First-principles data

Compound & Space group & System & Method & Computed electronic band gap [eV] \\
\hline
KCdBiCl6 & P312, trigonal & - & HSE06 & 4.95 \\
Rb2PoBr6 & I4/m & - & HSE06 & 3.26 \\
HgSnSbP & Cc, monoclinic & - & HSE06 & 0.00 \\
Li6Ag2Sn & R-3m, rhombohedral & - & PBEsol & 0.00 \\
Hf2ZrSnS8 & P1, triclinic & ordered variant in Cm & HSE06+D3(BJ) & 1.44 \\
Ca4Nb2O9 & P-3c1 & - & HSE06 & 5.65 \\
NbW2MoTe8 & P3m1 & - & LDA & 0.00 \\
In3SnO6 & R-3, rhombohedral & - & r2SCAN & 0.00 \\